Calculated properties

Within r²SCAN+rVV10 with HSE06 band edges, the orthorhombic InPO₄(011)/tetragonal Sr₄As₂O(001) heterointerface is found to have a valence offset (film less substrate) of -3.35 eV and a conduction offset (film less substrate) of -0.568 eV. tetragonal AgCuCdPbSe₄ (I4̄) was studied in r2SCAN (remark: metallic, and in good metals electrons carry most of the heat; the lattice part leaves out scattering by electrons, so may be too high), where its lowest optical phonon at the zone centre (negative if imaginary) equals 35.50 cm⁻¹, its mean lattice thermal conductivity at 300 K equals 1.896 W/(m K), its lattice thermal conductivity across the c axis at 300 K equals 1.994 W/(m K), its lattice thermal conductivity along the c axis at 300 K equals 1.701 W/(m K) and its mean lattice thermal conductivity at 300 K with a single isotope of each element equals 1.903 W/(m K). cubic Ti₃SnH (Pm3̄m) was studied in r2SCAN, where its reflectance (450 nm) equals 48 %, its reflectance (550 nm) equals 55 %, its reflectance (633 nm) equals 50 % and its reflectance (650 nm) equals 50 %. Within r²SCAN+rVV10 shifted to the HSE06 gap, orthorhombic Ca₃Sb₂ (Pnma) is found to have a refractive index at 589 nm (along a) of 4.03, a refractive index at 589 nm (along b) of 3.64 and a refractive index at 589 nm (along c) of 4.15. hexagonal YPo (P6₃/mmc) was studied in HSE06, where its lowest optical phonon at the zone centre (negative if imaginary) equals 78.68 cm⁻¹. A (202̄1) slab of alpha-Co (P6₃/mmc) was studied in r2SCAN, where its surface energy equals 2.5 J/m2. Experimentally, Co (β (HCP), P63/mmc) has a mean surface energy of 2.1 J/m². YbAmO4 (R-3m) was studied in r2SCAN, where its resistivity times mean free path along worst axis equals 564 ×10⁻¹⁶ Ω m² and its spin polarisation of current equals 100 %. Within MACE-MPA-0 (machine-learned potential), CaMg5As4 (P-3m1) is found to have a lowest optical phonon at the zone centre (negative if imaginary) of 54.54 cm⁻¹. Within r2SCAN, rhombohedral Sr₃(BO₃)₂ (R3̄c) is found to have a highest phonon frequency of 1329 cm-1, a highest longitudinal phonon frequency at gamma of 1329 cm-1, a mean phonon frequency of 447 cm-1, a Debye temperature of the mean phonon frequency of 858 K, a widest phonon gap of 283 cm-1 and a zero point energy of 83.2 meV/atom. Within r²SCAN+rVV10, trigonal Cs₃Ag₂CdBr₉ (P3̄m1) is found to have an electrons per atom (filled shells, Cs 5p) of 6.0, a band centre from the Fermi level (filled shells, Cs 5p) of -6.99 eV, an electrons per atom (filled shells, Ag 4d) of 9.6, a band centre from the Fermi level (filled shells, Ag 4d) of -3.65 eV, an electrons per atom (filled shells, Cd 4d) of 10 and a band centre from the Fermi level (filled shells, Cd 4d) of -7.93 eV. Within HSE06, monoclinic Te₂Se (P2₁/c) is found to have a theoretical band gap of 1.2 eV. Within HSE06, RaSe3 (P-421m) is found to have a theoretical band gap of 1.9 eV. Within r²SCAN+U, monoclinic Mn₂(SO₄)(OH)₂ (C2/c) (at 300 kelvin) is found to have a frequency below which heat is carried (50%) of 60 cm-1 and a frequency below which heat is carried (90%) of 171 cm-1. Within r2SCAN, orthorhombic Cr₂CoNi (Pmmm) is found to have a bulk modulus of 125 GPa. winstanleyite (TiTe₃O₈) (at 300 kelvin) was studied in r2SCAN, where its frequency below which heat is carried (50%) equals 50 cm-1 and its frequency below which heat is carried (90%) equals 323 cm-1. Within r2SCAN, monoclinic Sc₂Zr₄C₃S₃ (C2/c) is found to have an electrons per atom (filled shells, Sc 3d) of 1.8, a band centre from the Fermi level (filled shells, Sc 3d) of -3.12 eV, an electrons per atom (filled shells, Zr 4d) of 2.9, an electrons per atom (filled shells, C 2p) of 3.4, a band centre from the Fermi level (filled shells, C 2p) of -2.94 eV and an electrons per atom (filled shells, S 3p) of 4.7.